half-Heusler BiCuMg was studied in r2SCAN, where its volume of the unit cell (12 atoms) equals 257.3 Å³. Sn2Ge2SSe2Te (Pmm2) was studied in r²SCAN+SOC, where its volume of the unit cell (8 atoms) equals 211.8 Å³. Within PBE, ZnCd3Te2Se2 (Cmm2) is found to have a volume of the unit cell of 499.5 Å³ and a number of atoms in the cell of 16. Within MACE-MPA-0 (machine-learned potential), GaCoFeV (F-43m) is found to have a volume of the unit cell of 189.1 Å³ and a number of atoms in the cell of 16. ZnSiSb2 (I-42d) was studied in SevenNet-0+D3(BJ) (machine-learned potential), where its volume of the unit cell equals 434.3 Å³, its number of formula units Z equals 4 and its volume per atom equals 27.14 Å³. CsH2PO3Se (Cm) was studied in r2SCAN, where its volume of the unit cell (16 atoms) equals 283.5 Å³ and its volume per atom equals 17.72 Å³. Sb2S7 (P-1) was studied in PET-MAD-S 1.6+D3(BJ) (machine-learned potential), where its volume of the unit cell equals 469.4 Å³, its number of formula units Z equals 2 and its volume per atom equals 26.08 Å³. MoVTi (Imma) was studied in PET-OMAD-S (machine-learned potential), where its volume of the unit cell (Z = 4) equals 185.5 Å³.